La3Ag2Al4, (001) film, about 8 Å thick (on the ordered crystal's own axes), with In for the outermost Al by DFT (LDA) → density of states within about 0.2 eV of the Fermi energy 0.576 states/eV per atom